Simulation summary

At the r²SCAN+rVV10 level, Al(111) on top of Mg2V2O7(010) (remark: this method failed a lab check: work of separation) shows an ideal work of separation (W_sep) of 1.21 J/m².
According to r²SCAN+SOC, Ag2In2Te3Se in C2, monoclinic (remark: The undoped crystal's own electrons and holes change the coefficient by 10 μV/K or more up to 10¹⁸ per cm³ at 600 K and up to 10¹⁹ at 900 K, and the second set's often at heavier doping and lower temperature too. Those values, of which some even have their sign reversed, hang on the gap, and on giving electrons and holes the same relaxation time. r2SCAN usually makes a gap too narrow. HSE06 gives these bands a gap of 0.79 eV) has a thermopower S at room temperature (undoped, direction of third-highest electrical conductivity) of -536 uV/K, a thermopower S at 600 K (undoped, direction of third-highest electrical conductivity) of -259 uV/K and a thermopower S at 900 K (undoped, direction of third-highest electrical conductivity) of -174 uV/K.
At the DFT-r2SCAN level, MgHfZrCu in P4mm shows an ε″ (interband, 3 eV) of 13 and an ε″ (interband, 5 eV) of 7.7.
At the DFT-r2SCAN level, MnCuAl2 in P4/mmm, tetragonal shows a G of 66 GPa.
At the a thermal average over PBEsol's bands (fitted to HSE06's) level, YInN2 in Pmma, orthorhombic shows an electron conductivity effective mass (HSE06) of 0.227 m_e.
According to r²SCAN+rVV10, In4BiAs3 in P-43m, cubic has an incompressibility of 53 GPa.
According to PET-MAD-S 1.6 (machine-learned potential), ottemannite (Sn2S3) (ε_[010] = +0.5%, uniaxial) has a lowest Γ-point phonon frequency excluding acoustic modes (imaginary reported as negative) of 29.35 cm^-1.
At the r²SCAN+U level, GdTiTaO6 in P312, trigonal (remark: the magnetic order is undecided) shows a magnetic moment of 0.8 μ_B/atom.
According to MS-B86bl, ZrPd2NiSi4 in Pm (remark: doubtful: it includes the strain energy of another functional's geometry) has an enthalpy of formation of -0.5 eV/atom.
At the r²SCAN+rVV10 level, C5H5ClN2 in P21/c, monoclinic shows an electric field gradient Vzz at Cl of 35.6 ×10²¹ V/m², an EFG asymmetry (Cl) of 0.07, an absolute value of the nuclear quadrupole coupling constant of chlorine of 70.3 MHz and a highest nuclear quadrupole resonance frequency of chlorine of 35.2 MHz.
At the DFT-PBEsol level, Y2ScInN4 in P4/mmm, tetragonal shows an average volume per atom of 13 Å3/atom.
At the DFT-HSE06 level, Ca2ZnBiN in P4/mmm, tetragonal shows a computed Eg (with SOC) of 0.00 eV.
According to DFT-PBEsol, ScSbO4 in P2/c, monoclinic has a θD from elastic constants of 570.4 K.
According to DFT-r2SCAN, La2Rh2Ir5 in R-3m has a nearest-neighbour Rh–Ir distance of 2.62 Å, a smallest iridium–iridium separation d_min of 2.66 Å, a nearest-neighbour La–Ir distance of 3.08 Å and a nearest-neighbour La–Rh distance of 3.09 Å.
At the revPBE0 level, K5HBr4 in I4/mmm, tetragonal shows a computed max. energy gap near EF of 5.088 eV and a computed energy gap between occupied and unoccupied states of 5.088 eV.
According to r²SCAN+rVV10 with HSE06 band edges, a Ge vacancy in Ge3TeSe2 in P3m1, trigonal (growth environment in which the defect forms most readily, lattice site 1b (1/3, 2/3, 0.32)) has a formation energy for EF in the middle of the band gap of -0.48 eV.
According to DFT-r2SCAN, U3Hf2ZrN6 in C2/m has a maximum ρλ over the transport axes of 17.4 ×10⁻¹⁶ Ω m² and a current spin polarisation P of -7 %.
At the TASK level, Mg2Mn2S3Se in Cm, monoclinic (ε = +3% along [001], all other strain components zero) shows a magnetic moment of 0.0 μ_B/atom.
According to r²SCAN+rVV10 with HSE06 band edges, YF3(101) on ZrSe2(0001) has a valence band offset of YF3 with respect to ZrSe2 of -4.79 eV and a conduction band offset of YF3 with respect to ZrSe2 of 4.68 eV.
According to DFT-r2SCAN, Ca3Ni6Sn5 in Immm has a volume-specific absorption cross-section σ_abs/V of a small sphere in H₂O (400–700 nm) of 21 μm²/μm³ and a volume-specific absorption cross-section σ_abs/V of a small sphere in H₂O (700–1350 nm) of 7.0 μm²/μm³.
At the DFT-r2SCAN level, Mg2Rh2Ga3 in C2/m, monoclinic shows a bare Drude plasma energy of 4.66 eV, a minimum Drude plasma frequency over polarization directions of 3.59 eV, a ħω of the lowest plasmon of 16.00 eV, a −ε′/ε″ (633 nm) of 0.03, a solar absorptance at zero transmittance of 40 % and a luminous transmittance T_lum for a 10 nm thin film of 29 %.
At the r²SCAN+SOC level, CaPb2UO6 in P21/c shows a ratio of electrical conductivity to relaxation time at 900 K without doping of 0.00042 ×10¹⁸ per Ω m s.
According to DFT (LDA), ZrNbRe2 in P4/mmm (+3.38% shear strain between [100] and [001]) (remark: without LO-TO splitting) has a maximum zone-center phonon frequency (no LO-TO splitting) of 289 cm^-1.
According to DFT-r2SCAN, TiAg2 in P6/mmm has an enthalpy of formation of 0.1 eV/atom.